Computed values

| Formula | Space group | Functional | Remark | Result |
|---|---|---|---|---|
| WCo2 | Fd-3m | DFT-HSE06 | another spin order may be lower | magnetic moment per formula unit 4.43 μB |
| MoIrAl3 | Pnma | DFT-r2SCAN | the magnetic order is undecided | net magnetic moment 0.00 μB per formula unit |
| Cu2C2N3H2Cl2 | Imma | DFT-r2SCAN | - | total magnetic moment per formula unit 1.00 μB |
| Pd2SnGe | Pbcm | DFT-r2SCAN | - | net moment per formula unit 0.00 μB |